Calculated properties

[rMS-RPBEl] Zr4RhCu (space group Cmmm, #65): density of states within about 0.2 eV of the Fermi energy = 0.567 states/eV per atom
[BEEF-vdW] V3Cr2 (space group I4/mmm): density of states within about 0.2 eV of the Fermi energy = 1.241 states/eV per atom
[LDA] PdNiTe4 (space group P2/m, #10), +2.25% shear strain between [001] and [010]: density of states within about 0.2 eV of the Fermi energy = 0.456 states/eV per atom, strain energy = 1.697 meV/atom, τ = 1.062 GPa
[HSE] CuAl3 (space group Pm-3m, #221), on the lattice of TiAl3: density of states within about 0.2 eV of the Fermi energy = 0.282 states/eV per atom, Fermi velocity averaged over the Fermi surface = 14.48 10⁵ m/s
[WC] Cu2Se (space group Cmcm): density of states within about 0.2 eV of the Fermi energy = 0.071 states/eV per atom
[GGA-PBEsol] Cu2CoSnSe4 (space group I-42m): density of states within about 0.2 eV of the Fermi energy = 0.543 states/eV per atom, spin polarisation of the electronic states near the Fermi level = -45.72 %, largest on-site spin moment = 1.785 μB
[LAK] Ga2Al2N3As (space group P3m1, #156), +2% biaxial strain in the (0001) plane: density of states within about 0.2 eV of the Fermi energy = 0.073 states/eV per atom
[r²SCAN] AgAl6 (space group I4/mmm, #139): density of states within about 0.2 eV of the Fermi energy = 0.328 states/eV per atom